Simulation summary

Q: What does r²SCAN give for Ca7SnN6 [Ibam]?
A: The phonon entropy Sph(50 K) is 20 J/(mol K), the phonon entropy Sph(100 K) is 80 J/(mol K), the phonon entropy Sph(200 K) is 214 J/(mol K), the phonon entropy Sph(298 K) is 323 J/(mol K), the phonon entropy Sph(600 K) is 545 J/(mol K) and the phonon entropy Sph(1000 K) is 718 J/(mol K).

Q: What does a learned potential, harmonic, at constant volume, without any electrons' part, on a structure that the potential relaxed and DFT didn't give for Fe3CoGa [R-3m, #166]?
A: The harmonic heat capacity at 298 K by a learned potential is 114.0 J/(mol K).

Q: What does GGA-PBEsol give for CSi7 [Amm2, #38]?
A: The lowest Γ-point phonon frequency excluding acoustic modes (imaginary reported as negative) is 83.64 cm^-1, the mean linear expansion coefficient α at room temperature is 1.535 ×10⁻⁶ K⁻¹, the Gruneisen gamma at room temperature is 0.252, the heat capacity at room temperature under constant pressure is 154.96 J/(mol K) and the 298.15 K entropy is 148.64 J/(mol K).

Q: What does r²SCAN give for Sc2Ni2Cu [C2/c, #15]?
A: The energy above the convex hull is 13 meV atom⁻¹, the E_coh is 4.64 eV atom⁻¹, the total density of states (TDOS) at EF is 0.60 per eV per atom, the Sommerfeld constant without mass enhancement is 7.10 mJ/(mol K²) and the mass per unit volume is 5.93 g/cm^3.